First-principles data

Tl2PbMo2O8 in No. 166 / r²SCAN+rVV10 / total spin moment 0.00 μB/formula unit
Ra2TiO4 in No. 12 / r2SCAN / total spin moment 0.00 μB per formula unit